{"formula": "ScIrF6", "sg": "R-3", "case": "holes", "xc": "HSE06+SOC", "remark": "The holes are so heavy that they may hop rather than move in bands, which the calculation assumes", "highest power factor over relaxation time (300 K) [×10¹⁰ W/(m K² s)]": 6.5, "highest power factor over relaxation time (600 K) [×10¹⁰ W/(m K² s)]": 5.7, "highest power factor over relaxation time (900 K) [×10¹⁰ W/(m K² s)]": 4.3}
{"formula": "U2HfS6", "sg": "C2/m", "xc": "r2SCAN+rVV10", "volume [Å³/atom]": 25.6}
{"formula": "Pd4Si", "sg": "P4/nbm", "xc": "r²SCAN", "states at the Fermi level per eV per atom of its element (Pd 4d)": 0.29, "states at the Fermi level per eV per atom of its element (Si 3p)": 0.33}
{"formula": "AuPdPtMg", "sg": "Pmmm", "case": "point defect Cd_Mg, 1 out of 8", "xc": "r2SCAN+rVV10", "substitution energy [eV]": 1.02}
{"formula": "Sr₂V₃O₉H", "sg": "P2₁/m", "xc": "r2SCAN+U", "mean field temperature [K]": 56, "Curie Weiss temperature [K]": -56, "magnon bandwidth [meV]": 15, "fastest magnon speed [km/s]": 6.8}
{"formula": "Y3VCo8", "sg": "R3m", "xc": "r²SCAN", "states at the Fermi level [per eV per atom]": 0.91}
{"formula": "BiSc₂La₂Sb", "sg": "I4mm", "xc": "LDA", "density of states within about 0.4 eV of the Fermi level [states/eV per atom]": 1.459}
{"formula": "Rh₈La₂As", "sg": "Amm2", "xc": "r²SCAN", "plasma frequency [eV]": 3.11, "rms Fermi velocity [×10⁵ m/s]": 2.58, "resistivity times mean free path [×10⁻¹⁶ Ω m²]": 14.4, "lowest plasma frequency [eV]": 2.86, "highest plasma frequency [eV]": 3.42, "resistivity times mean free path along best axis [×10⁻¹⁶ Ω m²]": 12.8}
{"formula": "Zn₂MgTeO₆", "sg": "C2/c", "xc": "r²SCAN", "mean Bader charge (Mg) [e]": 1.76, "mean Bader charge (Zn) [e]": 1.36, "mean Bader charge (Te) [e]": 3.44, "mean Bader charge (O) [e]": -1.32}
{"formula": "AlPt₃Pd₁₂", "sg": "P4/mmm", "xc": "r²SCAN", "magnetisation [T]": 0.13, "spin polarisation at Fermi level [%]": -21}
{"formula": "Pt₂SrO₆", "sg": "P-31m", "xc": "rSCAN", "remark": "doubtful: it includes the strain energy of another functional's geometry", "formation energy [eV/atom]": -1.16}
{"formula": "AuPt₃Th₄", "sg": "Imm2", "xc": "r²SCAN", "electrons per atom (filled shells, Th 6d)": 2.8, "band centre from the Fermi level (filled shells, Th 6d) [eV]": -2.83, "electrons per atom (filled shells, Th 5f)": 0.5, "band centre from the Fermi level (filled shells, Th 5f) [eV]": -2.47, "electrons per atom (filled shells, Pt 5d)": 8.7, "band centre from the Fermi level (filled shells, Pt 5d) [eV]": -4.06}
{"formula": "Ga₈Au₂Ca(102)", "sg": "I4/mmm", "xc": "PBEsol", "surface energy [J/m2]": 0.82}
{"formula": "NbK₂O₂F₃", "sg": "Pnma", "xc": "r2SCAN+SOC", "valence spin splitting [meV]": 0.00, "valence spin splitting coefficient α [eV Å]": 0.00, "conduction spin splitting [meV]": 0.00, "conduction spin splitting coefficient α [eV Å]": 0.00}
{"formula": "Ti4SnSb", "sg": "P-6m2", "case": "double counting: fixed, bands: r2scan, kelvin: 600", "xc": "r2SCAN+DMFT at 600 K with a fixed double counting", "magnetic ions' share of the states at the poorer edge of the gap by DMFT, taken as 0 if there is no gap or a wide band sets it [%]": 0.00}
{"formula": "CoNi2", "sg": "Immm", "xc": "r²SCAN", "rms displacement along one axis at 298 K (Co) [Å]": 0.063, "rms displacement along one axis at 298 K (Ni) [Å]": 0.064}
{"formula": "FeRh4Cu", "sg": "P4/mmm", "xc": "r²SCAN", "remark": "metallic, and in good metals electrons carry most of the heat", "bulk over shear modulus": 2.21, "longitudinal sound speed [km/s]": 5.76, "transverse sound speed [km/s]": 3.06, "mean sound speed [km/s]": 3.42, "Debye temperature [K]": 431, "minimum lattice thermal conductivity [W/(m K)]": 1.2}
{"formula": "TaLiSeS", "sg": "P6₃mc", "xc": "r²SCAN", "quadrupole coupling size (Ta) [MHz]": 533, "highest NQR line (Ta) [MHz]": 114, "field gradient Vzz (Se) [×10²¹ V/m²]": -1.68, "field gradient's asymmetry (Se)": 0.00, "field gradient Vzz (S) [×10²¹ V/m²]": -1.88, "field gradient's asymmetry (S)": 0.00}
{"formula": "Nb₆MnK₂Cl₁₈", "sg": "R-3", "xc": "r2SCAN+U", "elastic constant (C15) [GPa]": -1.7}
{"formula": "Rh₂MnSc", "sg": "P4/mmm", "xc": "PET-OMat-S (machine-learned potential)", "remark": "without LO-TO splitting", "highest zone-center phonon [cm-1]": 250}
{"formula": "BiNdCaBaO₆", "sg": "P-1", "xc": "r²SCAN", "density [g/cm³]": 6.61, "energy above competing phases [meV/atom]": 54}
{"formula": "ordered Ba₀.₅Ca₀.₅IrSi", "sg": "P4mm", "xc": "r2SCAN+rVV10", "magnetisation [T]": 0.024, "spin polarisation at Fermi level [%]": -30}
{"formula": "C6Te2F12", "sg": "P21/c", "xc": "DD-r2SCANH with spin-orbit coupling", "computed band gap [eV]": 4.89}
{"formula": "Ga₂SrGe₂O₈", "sg": "P2₁/c", "case": "point defect V_O, Wyckoff 4e, x = 0.02, y = 0.08, z = 0.31", "xc": "r2SCAN with HSE06 band edges", "remark": "further charges may be stable", "transition level above valence band (+2/0) [eV]": 2.31, "transition level below conduction band (+2/0) [eV]": 2.84}
{"formula": "W2Mn3Au", "sg": "P63/mmc", "xc": "MACE-MPA-0 (machine-learned potential)", "shear modulus (Hill average) [GPa]": 78.29, "Young's modulus (Hill average) [GPa]": 213.3, "elastic constant C11 [GPa]": 388.5, "elastic constant C12 [GPa]": 217.5, "elastic constant C13 [GPa]": 194.1, "elastic constant C33 [GPa]": 348.0}
{"formula": "rock-salt barium sulphide", "sg": "Fm-3m", "observed": "formation enthalpy -460 kJ/mol (298 K)", "xc": "r²SCAN", "formation energy [eV/atom]": -2.40}
{"formula": "tetragonal YSi₂(001) contact on ZnTe(100)", "xc": "r2SCAN+rVV10 with HSE06 band edges", "remark": "this method failed a lab check: a barrier's change between two metals on one substrate", "electron barrier [eV]": 1.56, "hole barrier [eV]": 0.474}
{"formula": "Hg₁₀GeTcSe₄S₈(11-1)", "sg": "P1", "xc": "r2SCAN+rVV10", "surface energy [J/m2]": 0.29}
{"formula": "Ga₂ZnPdSr", "sg": "I-4m2", "xc": "r²SCAN", "colour CIELAB (L*)": 83, "colour CIELAB (a*)": -3, "colour CIELAB (b*)": 7, "colour CIELAB (C*)": 8}
{"formula": "HgRuSrH₆", "sg": "R3m", "xc": "PBEsol", "lowest optical phonon at the zone centre (negative if imaginary) [cm⁻¹]": 58.17, "mean electronic relative permittivity": 6.375, "long-wavelength refractive index (mean over directions)": 2.525, "birefringence (extraordinary less ordinary index)": -0.558}
{"formula": "CuBS₂(103) with a Ti₅Si₄(001) overlayer", "xc": "r2SCAN+rVV10", "remark": "this method failed a lab check: work of separation", "work of separation [J/m²]": 1.98}
{"formula": "phenacite (beryllium silicate)", "xc": "r²SCAN", "rms displacement along one axis at 0 K (Be) [Å]": 0.057, "rms displacement along one axis at 0 K (Si) [Å]": 0.038, "rms displacement along one axis at 0 K (O) [Å]": 0.050}